First-principles data

Crystal	Space group	Functional	Electron mass (along c) [m_e]	Electron mass (along a) [m_e]	Electron mass (along b) [m_e]
orthorhombic CsTl2CaCl5	Immm, #71	r2SCAN+rVV10	1.0	1.3	3.6